Calculated properties

C12H16CaK2N12O16 [C2/m], antisite oxygen on the nitrogen sublattice, site 4g at 0 0.15 0 by r2SCAN+rVV10 with HSE06 band edges => transition level above valence band (+1/-1) 4.09 eV, transition level below conduction band (+1/-1) 2.11 eV, transition level above valence band (-1/-2) 5.97 eV
PuGa6 [P4/nbm] by r²SCAN => mean interband ε2 from 800 to 2500 nm 45
CuZn2AlSe4 [I-42m] by r²SCAN => electronic permittivity 6.73, ionic permittivity 2.58, refractive index 2.59, birefringence 0.004, reflectance below the gap 0.197, electronic polarisability 27.8 Å³ per formula unit
C8H12O8Si [P-42_1c] by r2SCAN+rVV10 shifted to the HSE06 gap => onset of direct absorption at 1 per μm 6.89 eV, calculated onset above band gap 0.37 eV, onset of direct absorption at 10 per μm 7.98 eV, direct absorption at 589 nm 0.00 per μm, efficiency of an ideal solar cell 0.5 μm thick by direct absorption 0.0 %